DFT results

Compound  Symmetry  Case  Functional  Remark  Result
CaAg₃Rh₄O₁₂  No. 204  -  r²SCAN  -  energy above hull 24 meV/atom; cohesive energy 4.27 eV/atom; states at Fermi level 0.29 per eV per atom; unenhanced Sommerfeld coefficient 13.6 mJ/(mol K²); density 7.40 g/cm³
(0001)-oriented Pd₃Se₂ surface  No. 155  5.2 Å thick  PBEsol+DMFT  -  electronic heat capacity coefficient γ 13.350 mJ/(mol K²)
amorphous Sb23Te67Se10  -  -  r2SCAN+rVV10  a learned potential made the glass  vibrational entropy at 300 K 6.09 k_B per atom; zero-point energy 16.9 meV/atom
(10-11)-oriented FeCu₂Al₄ surface  No. 166  10.5 Å thick  PBEsol+DMFT  -  electronic heat capacity coefficient γ 8.981 mJ/(mol K²)
MgBePN₃  No. 8  -  GGA-PBEsol  -  mean electronic relative permittivity 4.489; mean linear thermal expansion coefficient at 300 K 7.149 10⁻⁶/K; mean Grüneisen parameter at 300 K 1.457; heat capacity at constant pressure at 300 K 89.10 J/(mol K); entropy at 298.15 K 63.06 J/(mol K); long-wavelength refractive index (mean over directions) 2.119
Y3Co6Sn5  Immm  -  r²SCAN  -  energy above hull 62 meV/atom; cohesive energy 4.41 eV/atom; states at Fermi level 0.64 per eV per atom; unenhanced Sommerfeld coefficient 21.0 mJ/(mol K²); density 7.73 g/cm³; formation energy with spin-orbit coupling -0.334 eV/atom
La₂IrSn  No. 63  -  r²SCAN  -  energy above hull 59 meV/atom; cohesive energy 5.38 eV/atom; states at Fermi level 0.50 per eV per atom; unenhanced Sommerfeld coefficient 4.72 mJ/(mol K²); density 8.47 g/cm³; formation energy with spin-orbit coupling -0.804 eV/atom
ErRh₂Si₂  No. 139  -  r²SCAN  -  energy above hull 0.0 meV/atom; states at Fermi level 0.42 per eV per atom; unenhanced Sommerfeld coefficient 5.00 mJ/(mol K²); density 8.91 g/cm³
delta1-MoN  -  shear strain of +3.6% between the [11-20] and [0001] directions  PBEsol+DMFT  -  electronic heat capacity coefficient γ 3.070 mJ/(mol K²)
Ir₂Si₃  No. 194  -  r²SCAN  -  energy above hull 111 meV/atom; cohesive energy 6.22 eV/atom; states at Fermi level 0.29 per eV per atom; unenhanced Sommerfeld coefficient 3.45 mJ/(mol K²); density 10.24 g/cm³; formation energy with spin-orbit coupling -0.561 eV/atom
BaGaAs  No. 156  -  GGA-PBEsol  -  lowest optical phonon at the zone centre (negative if imaginary) 108.6 cm⁻¹; mean linear thermal expansion coefficient at 300 K 16.21 10⁻⁶/K; mean Grüneisen parameter at 300 K 1.414; heat capacity at constant pressure at 300 K 74.25 J/(mol K); entropy at 298.15 K 127.83 J/(mol K)
VWRh₆  No. 187  -  r²SCAN  -  energy above hull 0.0 meV/atom; cohesive energy 6.02 eV/atom; states at Fermi level 0.59 per eV per atom; unenhanced Sommerfeld coefficient 11.20 mJ/(mol K²); density 12.87 g/cm³; formation energy with spin-orbit coupling -0.352 eV/atom
Hf3Ni  I4/mmm  -  PBEsol+DMFT  -  electronic heat capacity coefficient γ 12.612 mJ/(mol K²)
Sb₄As₂Se₃  No. 12  -  r2SCAN+rVV10  -  energy above hull 76 meV/atom; cohesive energy 2.91 eV/atom; states at Fermi level 0.04 per eV per atom; unenhanced Sommerfeld coefficient 0.81 mJ/(mol K²); density 5.83 g/cm³; formation energy with spin-orbit coupling -0.086 eV/atom
Co2AlSn2  P-3m1  -  PBEsol+DMFT  -  electronic heat capacity coefficient γ 5.240 mJ/(mol K²)
GdY₁₅O₂₄  No. 5  -  r²SCAN  -  vibrational entropy (50 K) 36 J/(mol K); vibrational entropy (100 K) 168 J/(mol K); vibrational entropy (200 K) 504 J/(mol K); vibrational entropy (298 K) 796 J/(mol K); vibrational entropy (600 K) 1416 J/(mol K); vibrational entropy (1000 K) 1908 J/(mol K)